First-principles data

r2SCAN run on L1₂-ordered Pt3Ag finished: frequency of the lowest Γ-point optical mode (negative values denote imaginary frequencies) = 119.7 cm-1